Simulation summary

With r²SCAN+rVV10 shifted to the HSE06 gap, we obtain for RaSrI4 in R-3m, no. 166 a refractive index at long wavelengths of 1.93, an electronic permittivity of 3.73, a refractive index at 589 nm of 1.99, a birefringence at long wavelengths of 0.001, a birefringence at 589 nm of 0.002 and a Abbe number of 24.

With r²SCAN shifted to the HSE06 gap, we obtain for In3GaO6 in Ia-3 a refractive index at long wavelengths of 1.98, an electronic permittivity of 3.93, a refractive index at 589 nm of 2.04, a Abbe number of 22, an onset of direct absorption at 1 per μm of 3.50 eV and a calculated onset above band gap of 0.75 eV.

Calculations on CsCd2ScBr8 in C2/m, no. 12 with r²SCAN+rVV10 shifted to the HSE06 gap yield a refractive index at long wavelengths of 1.87, an electronic permittivity of 3.51, a refractive index at 589 nm of 1.93, a birefringence at long wavelengths of 0.049, a birefringence at 589 nm of 0.050 and a Abbe number of 22.

Calculations on RbAg2TaS4 in Ama2, no. 40 with r²SCAN+rVV10 shifted to the HSE06 gap yield a refractive index at long wavelengths of 2.24, an electronic permittivity of 5.00, a refractive index at 589 nm of 2.37, a birefringence at long wavelengths of 0.083, a birefringence at 589 nm of 0.092 and a Abbe number of 11.

With r²SCAN shifted to the HSE06 gap, we obtain for Li5Hf2F13 in C2/m, no. 12 a refractive index at long wavelengths of 1.46, an electronic permittivity of 2.14, a refractive index at 589 nm of 1.47, a birefringence at long wavelengths of 0.006, a birefringence at 589 nm of 0.006 and a Abbe number of 98.

Calculations on Fr2NaAsBr6 in Fm-3m, no. 225 with r²SCAN+rVV10 shifted to the HSE06 gap yield a refractive index at long wavelengths of 2.06, an electronic permittivity of 4.23, a refractive index at 589 nm of 2.17, a Abbe number of 11, an onset of direct absorption at 1 per μm of 3.43 eV and a calculated onset above band gap of 0.24 eV.

With r²SCAN+U shifted to the HSE06 gap, we obtain for NiTe4O12 in P1, no. 1 a refractive index at long wavelengths of 2.32, an electronic permittivity of 5.38, a refractive index at 589 nm of 2.68, a birefringence at long wavelengths of 0.178, a birefringence at 589 nm of 0.519 and an onset of direct absorption at 1 per μm of 1.90 eV.

Calculations on Pb2CdO2IBr in Cm with r²SCAN+rVV10 shifted to the HSE06 gap yield a refractive index at long wavelengths of 2.31, an electronic permittivity of 5.35, a refractive index at 589 nm of 2.43, a birefringence at long wavelengths of 0.108, a birefringence at 589 nm of 0.134 and a Abbe number of 14.

With r²SCAN+rVV10 shifted to the HSE06 gap, we obtain for AgHBr in Fmmm a refractive index at long wavelengths of 1.93, an electronic permittivity of 3.73, a refractive index at 589 nm of 2.00, a birefringence at long wavelengths of 0.057, a birefringence at 589 nm of 0.072 and a Abbe number of 18.

With r²SCAN+rVV10 shifted to the HSE06 gap, we obtain for C20H14Br4N6O6 in P-1, no. 2 a refractive index at long wavelengths of 1.84, an electronic permittivity of 3.37, a refractive index at 589 nm of 1.89, a birefringence at long wavelengths of 0.433, a birefringence at 589 nm of 0.496 and a Abbe number of 19.

With r²SCAN shifted to the HSE06 gap + spin-orbit coupling, we obtain for KPb2LaCl8 in Pmmm a refractive index at long wavelengths of 1.96, an electronic permittivity of 3.84, a refractive index at 589 nm of 2.02, a birefringence at long wavelengths of 0.015, a birefringence at 589 nm of 0.017 and a Abbe number of 20.

With r²SCAN shifted to the HSE06 gap, we obtain for KGe in I41/acd, no. 142 a refractive index at long wavelengths of 2.90, an electronic permittivity of 8.41, a refractive index at 589 nm of 4.06, a birefringence at long wavelengths of 0.001, a birefringence at 589 nm of 0.158 and an onset of direct absorption at 1 per μm of 1.77 eV.